According to r2SCAN, ZnTiSbP3O12 (#161) has an electron density-of-states effective mass of 39 m0, an effective density of states in the conduction band at room temperature of 6.2e+21 per cm³, a spacing of the two lowest CBs of 0.00 eV, a m_h of 3.5 m0, a hole density-of-states effective mass of 3.8 m0 and a valence band effective density of states N_v at room temperature of 1.9e+20 per cm³.

According to r²SCAN+rVV10, Ga2TlRbBr8 (#148) has an electron density-of-states effective mass of 0.50 m0, an effective density of states in the conduction band at room temperature of 9e+18 per cm³, a spacing of the two lowest CBs of 0.64 eV, a m_h of 2.1 m0, a hole density-of-states effective mass of 6.1 m0 and a valence band effective density of states N_v at room temperature of 3.8e+20 per cm³.

According to r2SCAN, KNO3 phase IV (Pnma) has an electron density-of-states effective mass of 9.7 m0, an effective density of states in the conduction band at room temperature of 7.6e+20 per cm³, a spacing of the two lowest CBs of 0.00 eV, a m_h of 16 m0, a hole density-of-states effective mass of 16 m0 and a valence band effective density of states N_v at room temperature of 1.6e+21 per cm³.

According to r2SCAN, NdPrO2S (#156) has an electron density-of-states effective mass of 1.0 m0, an effective density of states in the conduction band at room temperature of 2.7e+19 per cm³, a spacing of the two lowest CBs of 2.05 eV, a m_h of 1.3 m0, a hole density-of-states effective mass of 2.8 m0 and a valence band effective density of states N_v at room temperature of 1.2e+20 per cm³.

At the r2SCAN level, Ti4Sr3BaO12 (#123) shows an electron density-of-states effective mass of 2.3 m0, an effective density of states in the conduction band at room temperature of 8.5e+19 per cm³, a spacing of the two lowest CBs of 0.00 eV, a m_h of 2.0 m0, a hole density-of-states effective mass of 5.1 m0 and a valence band effective density of states N_v at room temperature of 2.9e+20 per cm³.

At the r²SCAN+rVV10 level, CdAg2SBr2 (#36) shows an electron density-of-states effective mass of 0.22 m0, an effective density of states in the conduction band at room temperature of 2.6e+18 per cm³, a spacing of the two lowest CBs of 1.65 eV, a m_h of 1.4 m0, a hole density-of-states effective mass of 4.0 m0 and a valence band effective density of states N_v at room temperature of 2e+20 per cm³.

According to r²SCAN+U, KNiAsO4·H2O (#31) has an electron density-of-states effective mass of 0.47 m0, an effective density of states in the conduction band at room temperature of 8.1e+18 per cm³, a splitting between the lowest CB and the next like-spin CB of 0.42 eV, a m_h of 7.3 m0, a hole density-of-states effective mass of 9.5 m0 and a valence band effective density of states N_v at room temperature of 7.3e+20 per cm³.

At the r²SCAN+U level, Ni2Na2TeO6 (#12) shows an electron density-of-states effective mass of 0.48 m0, an effective density of states in the conduction band at room temperature of 8.5e+18 per cm³, a splitting between the lowest CB and the next like-spin CB of 1.14 eV, a m_h of 9.0 m0, a hole density-of-states effective mass of 12 m0 and a valence band effective density of states N_v at room temperature of 1.1e+21 per cm³.